{"compound": "Al0.7Ta0.3O1.8/Si interface", "method": "dielectric-dependent PBE0", "remark": "a learned potential made the glass; this method failed its lab check", "calculated forbidden gap width of the dielectric [eV]": 6.644}
{"compound": "amorphous Ga2Hf2O7 on GaN", "method": "dielectric-dependent PBE0", "remark": "a learned potential made the glass", "calculated forbidden gap width of the dielectric [eV]": 5.597}
{"compound": "Ga0.8Si0.2O1.16N0.29/MoTe2 monolayer interface", "method": "dielectric-dependent PBE0", "remark": "a learned potential made the glass; this method failed its lab check", "calculated forbidden gap width of the dielectric [eV]": 4.351}
{"compound": "amorphous Mg0.7Al0.3O1.15 on monolayer MoS2", "method": "dielectric-dependent PBE0", "remark": "a learned potential made the glass; this method failed its lab check", "calculated forbidden gap width of the dielectric [eV]": 6.147}
{"compound": "amorphous In2O3 on GaN", "method": "dielectric-dependent PBE0", "remark": "a learned potential made the glass", "calculated forbidden gap width of the dielectric [eV]": 2.353}
{"compound": "amorphous AlGaO3 on monolayer MoTe2", "method": "dielectric-dependent PBE0", "remark": "a learned potential made the glass; this method failed its lab check", "calculated forbidden gap width of the dielectric [eV]": 5.827}
{"compound": "amorphous CaO on GaN", "method": "dielectric-dependent PBE0", "remark": "a learned potential made the glass", "calculated forbidden gap width of the dielectric [eV]": 4.768}
{"compound": "Hf0.7Ti0.3O1.45N0.36/WSe2 monolayer interface", "method": "dielectric-dependent PBE0", "remark": "a learned potential made the glass; this method failed its lab check", "calculated forbidden gap width of the dielectric [eV]": 4.096}
{"compound": "Sc0.7Ca0.3O1.16N0.13/GaN interface", "method": "dielectric-dependent PBE0", "remark": "a learned potential made the glass", "calculated forbidden gap width of the dielectric [eV]": 4.608}
{"compound": "La2Sr2O5/MoS2 monolayer interface", "method": "dielectric-dependent PBE0", "remark": "a learned potential made the glass; this method failed its lab check", "calculated forbidden gap width of the dielectric [eV]": 4.543}
{"compound": "Zr0.6Sc0.4O1.8/4H-SiC interface", "method": "dielectric-dependent PBE0", "remark": "a learned potential made the glass", "calculated forbidden gap width of the dielectric [eV]": 5.693}
{"compound": "SiO1.22N0.52/WS2 monolayer interface", "method": "dielectric-dependent PBE0", "remark": "a learned potential made the glass; this method failed its lab check", "calculated forbidden gap width of the dielectric [eV]": 6.575}